Computed values

At the r2SCAN level, Fe3CoPd12 [P4/mmm, No. 123] shows a cohesive energy of 4.36 eV atom⁻¹ and a density ρ of 10.87 g/cm3.
At the AFQMC level, Bi2S2ICl [Pm, No. 6] shows a cohesive energy of 2.910 eV atom⁻¹.
At the r2SCAN level, Sr5Ag [P4/mmm, No. 123] shows a cohesive energy of 2.04 eV atom⁻¹ and a density ρ of 3.24 g/cm3.
At the r2SCAN+rVV10 level, CrV3S8 [P-6m2, No. 187] shows a cohesive energy of 4.54 eV atom⁻¹ and a density ρ of 3.70 g/cm3.
At the r2SCAN+rVV10 level, CsTlOs2O8 [P-1, No. 2] shows a cohesive energy of 4.79 eV atom⁻¹ and a density ρ of 7.07 g/cm3.
According to r2SCAN+rVV10, Zn2NpI8 [C2/m, No. 12] has a cohesive energy of 2.63 eV atom⁻¹, a density ρ of 5.26 g/cm3 and a ΔE_f with SOC of -0.806 eV atom⁻¹.
At the r2SCAN level, CsRb2AgF6 [P2_1/c, No. 14] shows a cohesive energy of 3.34 eV atom⁻¹ and a density ρ of 4.20 g/cm3.